Simulation summary

According to r2SCAN, Ti4Pt2Cu3 (space group P-3m1) has a net spin moment of 0.0 Bohr magnetons per atom.
At the r²SCAN+U level, AlCrGeO6 (space group P42nm) shows a net spin moment of 0.1 Bohr magnetons per atom.
At the r²SCAN+U level, CaMg30NiO32 (space group P4/mmm) shows a net spin moment of 0.0 Bohr magnetons per atom.
According to PBEsol, Hf2Zr2CrN5 (space group Immm) (spins alternating (001) planes) has a net spin moment of 0.0 Bohr magnetons per atom.